Calculated properties

r2SCAN run on CaAgSn2 (space group Cmcm) finished: mean Bader basin volume (Ca) = 15.3 Å³, mean Bader basin volume (Ag) = 23.7 Å³, mean Bader basin volume (Sn) = 30.6 Å³
r2SCAN run on Mg₂Rh₆C (space group Fm-3m, no. 225) finished: mean Bader basin volume (Mg) = 5.1 Å³, mean Bader basin volume (Rh) = 17.4 Å³, mean Bader basin volume (C) = 6.8 Å³